Calculated properties

L12 YPd₃ | BLYP | net magnetic moment: 0.00 μB/formula unit
monoclinic La₂₈IrPd₁₁ (Cm) | DFT (r2SCAN) (remark: the magnetic order is undecided) | net magnetic moment: 0.26 μB/formula unit
La2O3 (P42/nmc) | DFT (r2SCAN) | net magnetic moment: 0.00 μB/formula unit
tetragonal Rb₂BaNp₂O₇ (I4/mmm) | r²SCAN+U | net magnetic moment: 0.00 μB/formula unit
tetragonal CrPd₃ (I4/mmm) | DFT (r2SCAN) (remark: other calculations of this phase find no net moment) | net magnetic moment: 3.39 μB/formula unit
tetragonal FeNiZn₂ (P4/mmm) | DFT (LDA) | net magnetic moment: 2.26 μB/formula unit
triclinic LaBi₃Ge₅HBO₁₇ (P1) | r²SCANh | net magnetic moment: 0.00 μB/formula unit
trigonal CaRhRuO₆ (P3̄1c) | DFT (r2SCAN) | net magnetic moment: 0.00 μB/formula unit
rhombohedral OsBeB₃ (R3m) | DFT (r2SCAN) | net magnetic moment: 0.00 μB/formula unit
MnTiTe2 (P4/mmm) | r²SCAN+rVV10 (remark: the magnetic order is undecided) | net magnetic moment: 0.00 μB/formula unit
orthorhombic TlBiO₂ (Pmc2₁) | r²SCAN+rVV10 | net magnetic moment: 0.00 μB/formula unit
NbMoCo6 (P4/mmm) | DFT (PBEsol) (remark: another spin order may be lower) | net magnetic moment: 3.37 μB/formula unit